| Compound | Space group | Case | Theory | Remark | Result |
|---|---|---|---|---|---|
| cubic RbPd4Sb12 | Im-3 | - | r²SCAN | - | density 7.42 g/cm³; energy above competing phases 12 meV/atom; cohesive energy 3.10 eV/atom; states at Fermi level 0.55 per eV per atom |
| I4/mmm In(101) on R-3m Bi2Te3(0001) | - | - | r2SCAN+rVV10 | this method failed a lab check: work of separation | work of separation 0.428 J/m² |
| ZnBeTe2 | Pmc21 | - | r2SCAN+rVV10 | - | field gradient Vzz (Zn) -0.74 ×10²¹ V/m²; field gradient's asymmetry (Zn) 0.01; quadrupole coupling size (Zn) 2.18 MHz; highest NQR line (Zn) 0.654 MHz; field gradient Vzz (Be) 0.041 ×10²¹ V/m²; field gradient's asymmetry (Be) 0.76 |
| monoclinic Ta2Nb3Te4 | C2/m | - | r²SCAN | - | shear modulus 27 GPa; Young's modulus 69 GPa |
| monoclinic BaSr3AsSe2I | Pm | - | r²SCAN | - | electron effective mass 0.41 m_e |
| monoclinic AgGa9Al2 | C2/m | - | r²SCAN | - | states at the Fermi level per eV per atom of its element (Ag 4d) 0.069; states at the Fermi level per eV per atom of its element (Ga 4s) 0.10; states at the Fermi level per eV per atom of its element (Ga 4p) 0.25; states at the Fermi level per eV per atom of its element (Al 3p) 0.23 |
| MoP2 | P6/mmm | - | GGA-PBEsol | - | volume 13.5 Å³/atom |
| tetragonal Y2Pt4Ge3Si | P-4m2 | - | r²SCAN | - | mean Bader charge (Y) 1.82 e; mean Bader charge (Pt) -1.36 e; mean Bader charge (Ge) 0.31 e; mean Bader charge (Si) 0.90 e |
| tetragonal LuCu2O4 | I41/a | - | r2SCAN+U | - | bulk modulus 182 GPa |
| trigonal In2PAs | P3m1 | - | vdW-DF3-opt1 | - | volume 27.1 Å³/atom |
| orthorhombic BaAl4S7 | Pmn21 | - | r2SCAN with HSE06 band edges | only lower bounds | p type limit above valence band 0.25 eV; n type limit below conduction band 1.01 eV |
| monoclinic BiSbP2Te6 | Cm | -4.5% (100) biaxial strain, out-of-plane dimension fixed | vdW-DF3-opt1 | - | density of states within about 0.2 eV of the Fermi level 0.124 states/eV per atom; energy relative to the unstrained cell 40.85 meV/atom; mean in-plane stress, positive in tension -5.286 GPa |